Simulation summary

Compound & Symmetry & System & Method & Remark & Result & observed \\
\hline
Ba₃Sb₂F & Cmcm & - & r2SCAN+rVV10 & - & Ba 5d projected DOS at the Fermi level (states/eV per Ba atom) 0.11; Sb 5s projected DOS at the Fermi level (states/eV per Sb atom) 0.008; Sb 5p projected DOS at the Fermi level (states/eV per Sb atom) 0.61; F 2p projected DOS at the Fermi level (states/eV per F atom) 0.006 & - \\
HfZn₁₁Al & C2/m & - & r2SCAN & - & bulk resistivity times mean free path along the axis where the product is largest 22.2 ×10⁻¹⁶ Ω m² & - \\
KSr₂NSe & P4/mmm & - & PBEsol & - & GH 26.91 GPa; polycrystalline Young's modulus (Hill) 66.03 GPa; elastic modulus C11 93.81 GPa; elastic modulus C12 26.03 GPa; elastic modulus C13 11.21 GPa; elastic modulus C33 81.15 GPa & - \\
C₁₂H₈Br₂CoN₄ & Pnnm & - & r2SCAN+rVV10 & - & per-atom electron population of the occupied Co(3d) states 7.3; VBM-referenced center of mass of the occupied Co 3d partial DOS -2.02 eV; per-atom electron population of the occupied C(2p) states 2.6; VBM-referenced center of mass of the occupied C 2p partial DOS -5.76 eV; per-atom electron population of the occupied N(2p) states 3.4; VBM-referenced center of mass of the occupied N 2p partial DOS -4.38 eV & - \\
Y₇NbMo₈F₄₈ & P-1 & - & r2SCAN+U & - & V/N 16.9 Å³/atom & - \\
YCo₄Sb₂ & P4₂/mnm & - & r2SCAN+SOC & - & spin part of the magnetisation 0.62 T & - \\
Ca₂Cu₃O₅ & Cmmm & - & r2SCAN shifted to the HSE06 gap & - & lowest photon energy with direct absorption coefficient α_dir ≥ 1 μm⁻¹ 3.33 eV; calculated E_onset − Eg 0.56 eV; lowest photon energy with direct absorption coefficient α_dir ≥ 10 μm⁻¹ 3.33 eV; direct absorption coefficient at 589 nm 0.00 per μm; maximum theoretical PV efficiency for a 0.5-micrometer-thick absorber (direct absorption only) 1.7 % & - \\
SrCaCoN₂ & C2/m & - & r2SCAN & - & ∂Eg/∂p -26.9 meV/GPa; calculated band-gap deformation potential dE_g/d ln V 0.97 eV; relative change in magnetic moment per unit volumetric strain, (dM/M)/(dV/V) -0.06; B 35.9 GPa & - \\
AlTaO₄ & C2/m & - & r2SCAN & - & frequency of the most intense Raman mode 945 1/cm; % of total integrated Raman intensity in the dominant peak 30; Raman efficiency of the strongest peak 170 ×10⁻⁹ per cm per sr; sum of the scattering efficiencies of all Raman lines 540 ×10⁻⁹ per cm per sr; average electronic dielectric constant 3.65 & - \\
hexagonal Mg (0001) on a cubic GaN (111)A substrate & - & - & r2SCAN+rVV10 with HSE06 band edges & this method failed a lab check: a barrier's change between two metals on one substrate & Schottky barrier Φn 0.85 eV; Schottky barrier Φp 2.16 eV & Mg on GaN: Schottky barrier for electrons 0.77 eV (n-type, ion sputtered and annealed, XPS), Schottky barrier for holes 1.92 eV (p-type, ion sputtered and annealed, XPS) \\
W₇MoSe₁₆ & P-6m2 & Nb_Mo defect, Δμ at the growth limit of lowest defect ΔHf & r2SCAN+rVV10 with HSE06 band edges & - & E_form at the VBM (q = 0) 0.36 eV; E_form at the VBM (q = -1) 0.45 eV & - \\
hexagonal WS₂ (0001) deposited on orthorhombic perovskite GdGaO₃ (110) & - & - & r2SCAN+rVV10 & - & work of separation per unit area 0.44 J/m²; minimum interfacial distance 2.86 Å; interfacial dipole shift -0.20 eV & - \\
SrZn₂GaSn & I4mm & - & r2SCAN & - & ⟨ε2^inter⟩ (800–2500 nm) 19 & - \\
Al0.1875Ga0.8125As0.75Sb0.25/GaAs on GaAs(001) & - & - & HSE06+SOC & - & barrier height for electrons going from Al₀.₁₈₇₅Ga₀.₈₁₂₅As₀.₇₅Sb₀.₂₅ to GaAs -0.176 eV; barrier height for holes going from Al₀.₁₈₇₅Ga₀.₈₁₂₅As₀.₇₅Sb₀.₂₅ to GaAs 0.290 eV; calculated bandgap of Al₀.₁₈₇₅Ga₀.₈₁₂₅As₀.₇₅Sb₀.₂₅ 1.190 eV; calculated bandgap of GaAs 1.304 eV & - \\
InAl₃SbAs₃ & R3m & - & r2SCAN & - & net magnetization 0.00 μB per atom & - \\
amorphous zirconium-aluminum-boron (59 at.% Zr, 18 at.% Al and 23 at.% B) & - & - & r2SCAN & a learned potential made the glass & mass density (ρ) 5.622 g/cm3; average atomic coordination 11.597; average distance between bonded atoms 2.929 Å; formation energy E_f -0.284 eV per atom & - \\
SrCaAu₂Zn & Imm2 & - & PET-OMat-S (machine-learned potential) & - & V/N 25.2 Å³/atom & - \\
ReNCl4 & I4 & holes & HSE06+SOC & - & Seebeck coefficient at 600 K and a carrier concentration of 1e+18 cm⁻³ 821 μV K⁻¹; Seebeck coefficient at 600 K and a carrier concentration of 1e+19 cm⁻³ 622 μV K⁻¹; Seebeck coefficient at 600 K and a carrier concentration of 1e+20 cm⁻³ 425 μV K⁻¹; Seebeck coefficient at 600 K and a carrier concentration of 1e+21 cm⁻³ 234 μV K⁻¹ & - \\
Sr3SiO & Imma & holes & HSE06+SOC & - & maximum PF/τ at 300 K 7.4 ×10¹⁰ W/(m K² s); maximum PF/τ at 600 K 21 ×10¹⁰ W/(m K² s); maximum PF/τ at 900 K 35 ×10¹⁰ W/(m K² s) & - \\
CsLiMnS₂ & I-4m2 & - & r2SCAN shifted to the HSE06 gap & - & lowest photon energy with direct absorption coefficient α_dir ≥ 1 μm⁻¹ 3.95 eV; calculated E_onset − Eg 0.49 eV; lowest photon energy with direct absorption coefficient α_dir ≥ 10 μm⁻¹ 4.16 eV; direct absorption coefficient at 589 nm 0.00 per μm; maximum theoretical PV efficiency for a 0.5-micrometer-thick absorber (direct absorption only) 0.0 % & - \\
Cd7ZnTe8 & F-43m & - & r2SCAN+rVV10 & - & per-atom electron population of the occupied Cd(4d) states 10; VBM-referenced center of mass of the occupied Cd 4d partial DOS -8.33 eV; per-atom electron population of the occupied Zn(3d) states 10; VBM-referenced center of mass of the occupied Zn 3d partial DOS -6.80 eV; per-atom electron population of the occupied Te(5s) states 1.9; VBM-referenced center of mass of the occupied Te 5s partial DOS -10.83 eV & - \\
LiAc2MnO6 & Fm-3m & - & r2SCAN+U & - & total DOS at the Fermi energy calculated with SOC 0.68 per eV per atom & - \\
YLuIn₂O₆ & P-3m1 & - & PBEsol & - & average electron effective mass 0.30 mₑ & - \\
GaSc on amorphous HfO2 & - & - & r2SCAN & a learned potential made the glass; this method failed a lab check: effective work function on HfO₂ & Φm,eff 3.29 eV & - \\